Simulation summary

Within SevenNet-l3i5 (machine-learned potential), Au3AsSe3 in R3c is found to have a unit-cell volume (hexagonal axes, Z = 6) of 1038 Å³.
bcc Fe in Im-3m was studied in DFT-PBE, where its cell volume V equals 22.78 Å³, its number of atoms in the cell equals 2 and its volume per atom equals 11.39 Å³.
Within vdW-DF-cx, monoclinic HfO₂ in P2₁/c is found to have a unit cell volume of 137.0 Å³ and a number of atoms in the cell of 12.
Y₂RhZn in P4/mmm was studied in WC, where its unit-cell volume equals 81.93 Å³ and its number of formula units Z equals 1.